| crystal | symmetry | functional | result |
|---|---|---|---|
| Y5Mo2O12 | C2/m | r2SCAN+U | C11 304 GPa; C12 102 GPa; C13 126 GPa; C22 311 GPa; C23 88.9 GPa; C33 291 GPa |
| CaNiIn6 | P4/mmm | r²SCAN | C11 87.5 GPa; C12 34.2 GPa; C13 44.5 GPa; C33 87.4 GPa; C44 24.8 GPa; C66 28.8 GPa |
| SnFeSc₂Si | C2/m, no. 12 | r²SCAN | C46 -3.5 GPa |
| LuKP₂O₇ | P2₁/c, no. 14 | r²SCAN | C44 16.0 GPa; C55 17.3 GPa; C66 56.5 GPa; C15 7.7 GPa; C25 6.1 GPa; C35 -10.9 GPa |
| Ca2Ir2GaAl | Ibam | r²SCAN | C11 117 GPa; C12 63.6 GPa; C13 60.4 GPa; C22 106 GPa; C23 63.7 GPa; C33 118 GPa |
| FeMn₅ | Cmmm, no. 65 | r²SCAN | C44 50.2 GPa; C55 113 GPa; C66 110 GPa |
| Sn₃In₄O₁₂ | P1, no. 1 | r²SCAN | C24 -4.9 GPa; C25 -10.8 GPa; C26 31.0 GPa; C34 24.2 GPa; C35 0.5 GPa; C36 -21.4 GPa |
| MoNbTa | Fmm2, no. 42 | r²SCAN | C11 340 GPa; C12 146 GPa; C13 166 GPa; C22 271 GPa; C23 172 GPa; C33 326 GPa |
| ZnCu₂Sr₂O₂Se₂ | I4/mmm, no. 139 | r²SCAN | C11 165 GPa; C12 72.4 GPa; C13 47.9 GPa; C33 98.4 GPa; C44 28.9 GPa; C66 56.1 GPa |
| RhLa₂B₁₀ | Pbam, no. 55 | r²SCAN | C11 382 GPa; C12 134 GPa; C13 55.4 GPa; C22 383 GPa; C23 53.7 GPa; C33 457 GPa |
| Mn₃ZnO₁₀ | P1, no. 1 | r2SCAN+U+rVV10 | C11 215 GPa; C12 50.4 GPa; C22 217 GPa; C23 6.3 GPa; C33 24.2 GPa |
| Ba3Mg3Al8 | Immm | r²SCAN | C11 94.9 GPa; C12 33.1 GPa; C13 20.2 GPa; C22 72.2 GPa; C23 20.8 GPa; C33 81.5 GPa |
| CaLaNi2In4 | Amm2 | r²SCAN | C11 111 GPa; C12 65.4 GPa; C13 48.0 GPa; C22 121 GPa; C23 53.7 GPa; C33 72.3 GPa |
| Al₂BaO₄ | Ama2, no. 40 | r²SCAN | C44 31.2 GPa; C55 42.8 GPa; C66 52.0 GPa |
| MgV6O15 | P1 | r2SCAN+U | C44 29.8 GPa; C55 39.8 GPa; C66 47.8 GPa; C14 -9.8 GPa; C15 12.7 GPa; C16 8.2 GPa |
| L12 TiPt3 | Pm-3m | r²SCAN | C11 373 GPa; C12 202 GPa; C44 147 GPa |
| GaCu₂Te₂Se | Cc, no. 9 | r2SCAN+rVV10 | C46 -5.3 GPa |
| PtPr | Pnma, no. 62 | r²SCAN | C11 122 GPa; C12 84.0 GPa; C13 70.6 GPa; C22 133 GPa; C23 88.5 GPa; C33 146 GPa |
| Rh₃ScB | Pm3̄m, no. 221 | r²SCAN | C11 419 GPa; C12 111 GPa; C44 79.6 GPa |
| ordered Mg₀.₅Hg₀.₅S | Pmc2₁, no. 26 | r²SCAN | C44 15.4 GPa; C55 14.6 GPa; C66 16.4 GPa |
| MnWN2 | Pbcm | r²SCAN | C11 542 GPa; C12 163 GPa; C13 104 GPa; C22 548 GPa; C23 105 GPa; C33 566 GPa |
| BaAs | P-62m | r2SCAN+rVV10 | C11 59.2 GPa; C12 30.1 GPa; C13 26.5 GPa; C33 57.4 GPa; C44 23.6 GPa |
| lacunar spinel Mo₄AlS₈ | F4̄3m, no. 216 | r²SCAN | C11 161 GPa; C12 67.1 GPa; C44 60.7 GPa |
| V₂Mg₂O₇ | C2/m, no. 12 | r²SCAN | C44 60.7 GPa; C55 52.1 GPa; C66 45.2 GPa; C15 15.6 GPa; C25 12.9 GPa; C35 -0.5 GPa |